Computed values

brownmillerite Sr2ScGaO5, Vac_Ga^0, Ga-rich growth conditions
functional: r²SCAN
defect formation energy: 7.64 eV

AgInTeSe (space group I212121), neutral In vacancy, In-rich
functional: r²SCAN+rVV10
defect formation energy: 2.95 eV

SrLaAs2O8 (space group I-4, tetragonal), Sr_i^0, 24 atoms per supercell, pure elements as reference
functional: optB88-vdW
remark: doubtful: it includes the strain energy of another functional's geometry
defect formation energy: -4.22 eV

Pt6AuGa (space group P4/mmm, tetragonal), Vac_Ga^0, 32 atoms per supercell, pure elements as reference
functional: PBEsol
defect formation energy: 2.59 eV

InGa2Te4 (space group I-4), neutral Ga-on-In antisite, 35-atom cell, from the pure elements
functional: HSE06
remark: doubtful: it includes the strain energy of another functional's geometry
defect formation energy: -0.06 eV

CaSc2MoO6 (space group R3, rhombohedral), Sc_Mo^0, 40 atoms per supercell, pure elements as reference
functional: mBEEF
remark: doubtful: it includes the strain energy of another functional's geometry
defect formation energy: -5.98 eV

NiGe(OH)6 (space group P2_1, monoclinic), Vac_O^0, O-rich growth conditions
functional: r²SCAN+U
defect formation energy: 3.77 eV

Y5RhAu4 (space group P4/mmm, tetragonal), Y_Au^0 (8-fold site), 40 atoms per supercell, pure elements as reference
functional: PBEsol
defect formation energy: 2.82 eV

MgCd2ZnSe4 (space group P-42m, tetragonal), Vac_Mg^0, 32 atoms per supercell, pure elements as reference
functional: PBEsol
defect formation energy: 4.59 eV

AlPO4 (space group P6222), neutral P vacancy, P-rich
functional: r²SCAN
defect formation energy: 14.23 eV

Ga2AlAs2Sb (space group Pm), neutral Ga vacancy (site 4 of 4), 24-atom cell, from the pure elements
functional: PET-OMat-S (machine-learned potential)
defect formation energy: 2.26 eV

La3InSn3 (space group P-1, triclinic), Vac_In^0, 28 atoms per supercell, pure elements as reference
functional: PET-OMat-S (machine-learned potential)
defect formation energy: 0.88 eV

Hf2Fe2Zn (space group P4/mbm, tetragonal), Vac_Hf^0, 30 atoms per supercell, pure elements as reference
functional: r²SCAN
defect formation energy: 1.69 eV

MnAu2 (space group Pnma, orthorhombic), Vac_Au^0 (site 2 of 2), Au-rich case, periodic cell with 24 atoms
functional: PBEsol
defect formation energy: 1.14 eV

Ba2CdSb2 (space group Cmc21), neutral Ba interstitial, 30-atom cell, from the pure elements
functional: r²SCAN
defect formation energy: 1.16 eV

Y7CoI12 (space group R-3, rhombohedral), Vac_I^0 (site 1 of 2), 40 atoms per supercell, pure elements as reference
functional: r²SCAN
defect formation energy: 3.61 eV

HfTi4Te10 (space group P-3m1, trigonal), Vac_Te^0 (site 5 of 5), 45 atoms per supercell, pure elements as reference
functional: r²SCAN+D3(BJ)
defect formation energy: 2.34 eV

Ca2Cu2Zn15 (space group R-3m), neutral Zn vacancy, site 18f at 0.29 0 0, Zn-rich
functional: r²SCAN
defect formation energy: 0.83 eV

Ti3Ni4Ge2Si2 (space group C2/m, monoclinic), H_i^0, 33 atoms per supercell, pure elements as reference
functional: r²SCAN
defect formation energy: 0.86 eV

LiAcMo6Se6S2 (space group P1), neutral S vacancy, S-rich
functional: r²SCAN+rVV10
defect formation energy: 3.61 eV

W2Si (space group I4/mcm, tetragonal), C_i^0, Si-rich case, periodic cell with 24 atoms
functional: PET-OMat-S (machine-learned potential)
defect formation energy: 2.77 eV

Sr4PbSe5 (space group I4/m, tetragonal), Vac_Sr^0, 30 atoms per supercell, pure elements as reference
functional: r²SCAN+SOC
defect formation energy: 6.80 eV

GaAl5P3As3 (space group Pm), neutral P interstitial, 24-atom cell, from the pure elements
functional: PBEsol
defect formation energy: 3.08 eV

Mg5Y (space group R32, rhombohedral), Vac_Mg^0 (next to 10 Mg and 2 Y), Mg-rich case, periodic cell with 24 atoms
functional: PBEsol
defect formation energy: 0.99 eV